Simulation summary

Within HSE06, LiAuP2 (Cc, no. 9) is found to have a calculated band gap of 0.66 eV.
Within r2SCAN+U+rVV10, NH4FePO4·H2O (Pc, no. 7) is found to have an elastic constant C44 of 15.1 GPa, an elastic constant C55 of 20.6 GPa, an elastic constant C66 of 22.6 GPa, an elastic constant C15 of -10.2 GPa, an elastic constant C25 of 0.5 GPa and an elastic constant C35 of -1.2 GPa.
BePbSb2 (I-42d, no. 122) was studied in PET-OMAD-S (machine-learned potential), where its formation enthalpy equals 0.14 eV atom⁻¹.
A Ti-on-Mg antisite defect (TiMg) in Mg2Ti3O8 (P63mc, no. 186) (Wyckoff position 2b at (1/3, 2/3, 0.39)) was studied in r2SCAN with HSE06 band edges (remark: further charges may be stable), where its number of unpaired electrons in the +2 charge state equals 0.00 and its number of unpaired electrons in the +1 charge state equals 1.